Calculated properties

At the r2SCAN+rVV10 level, UHg2RbCl6 (P-3m1) shows a rubidium electric field gradient (V_zz) of -4.86 ×10²¹ V/m², an EFG asymmetry (Rb) of 0.00, a size of the Rb NMR quadrupolar coupling C_Q of 15.7 MHz, a frequency of the uppermost Rb NQR line of 7.84 MHz, a chlorine electric field gradient (V_zz) of 4.61 ×10²¹ V/m² and an EFG asymmetry (Cl) of 0.18.
According to DFT (r2SCAN), Sn12YCa3 (P4/mmm) has an interband ε_2 at 3 eV of 8.3 and an interband ε_2 at 5 eV of 5.5.
According to DFT (r2SCAN), Ag2RhCa8 (C2/m) has a Ca 3d contribution to N(E_F) in states per eV per Ca atom of 0.59, a Rh 4d contribution to N(E_F) in states per eV per Rh atom of 0.14 and an Ag 4d contribution to N(E_F) in states per eV per Ag atom of 0.022.
At the hybrid DFT (HSE06) level, PtAc2NaO6 (P2_1/c) shows a theoretical VBM–CBM gap of 0.99 eV.
At the DFT (r2SCAN) level, RuTi5 (P6_3/mmc) shows an interband ε_2 at 0.5 eV of 84, an interband ε_2 at 0.75 eV of 51, an interband ε_2 at 1 eV of 59, an interband ε_2 at 1.25 eV of 47, an interband ε_2 at 1.5 eV of 37 and an interband ε_2 at 2 eV of 20.
At the DFT (r2SCAN) level, ZrTiNi2Sn2 (Pm) shows an average QTAIM atomic volume of Zr of 14.8 Å³, an average QTAIM atomic volume of Ti of 11.5 Å³, an average QTAIM atomic volume of Ni of 17.3 Å³ and an average QTAIM atomic volume of Sn of 24.0 Å³.
At the DFT (r2SCAN) level, CaZnGe (P-6m2) shows a ħω_p (intraband, unscreened) of 2.20 eV, a minimum unscreened plasma energy over polarizations of 1.26 eV, a first (lowest) plasmon energy of 13.36 eV, a solar-weighted absorptance of an optically thick sample of 54 %, a visible light transmittance of a 10 nm film of 17 % and a width of the photon-energy range with hyperbolic dispersion of 0.01 eV.
According to DFT (r2SCAN), Cu2LiNaCl4 (I-42m) has a size of the Li NMR quadrupolar coupling C_Q of 0.048 MHz, a frequency of the uppermost Li NQR line of 0.024 MHz, a copper electric field gradient (V_zz) of 2.05 ×10²¹ V/m², an EFG asymmetry (Cu) of 0.00, a size of the Cu NMR quadrupolar coupling C_Q of 10.9 MHz and a frequency of the uppermost Cu NQR line of 5.45 MHz.
At the DFT (r2SCAN) level, LaMg2H7 (P41212) shows an in-plane (ab) electron effective mass of 1.2 m_0 and a m_e*[001] of 2.0 m_0.
According to r2SCAN with HSE06 band edges, the sulfur vacancy in HgCuAgGeS4 (I-4) (in the growth that favours it most) (remark: further charges may be stable) has a defect formation energy with E_F halfway between the VBM and CBM of 1.09 eV.
At the r2SCAN+U level, Ba4Co6F19 (C2) shows a single-crystal elastic constant C11 of 109 GPa, a single-crystal elastic constant C12 of 46.5 GPa, a single-crystal elastic constant C13 of 49.8 GPa, a single-crystal elastic constant C22 of 90.6 GPa, a single-crystal elastic constant C23 of 45.4 GPa and a single-crystal elastic constant C33 of 112 GPa.
According to r2SCAN+rVV10, Ba2LiNaCl6 (P2_1/c) has a VB1–VB2 splitting of 0.00 eV.
According to DFT (r2SCAN), LaMg5Sn2 (Immm) has a single-crystal elastic constant C11 of 93.8 GPa, a single-crystal elastic constant C12 of 17.9 GPa, a single-crystal elastic constant C13 of 30.3 GPa, a single-crystal elastic constant C22 of 80.8 GPa, a single-crystal elastic constant C23 of 30.5 GPa and a single-crystal elastic constant C33 of 98.2 GPa.
According to r2SCAN+U, NiMgSiO4 (Pnma) has an energy above the ground-state hull of 29 meV atom⁻¹ and a density of 4.07 g cm⁻³.
According to PBE0, a lanthanum–fluorine defect pair (La_Ca–F_i) in alpha-calcium fluoride has a pairing energy ((La_Ca-F_i)^• formed from La_Ca^• + F_i^×, energy released on pairing) of 0.14 eV and a pairing energy ((La_Ca-F_i)^× formed from La_Ca^• + F_i′, energy released on pairing) of 0.89 eV.
According to r2SCAN+rVV10, orthorhombic silicon diselenide (remark: no self-trapped carrier was found) has a self-trapping energy for holes of 0.00 eV.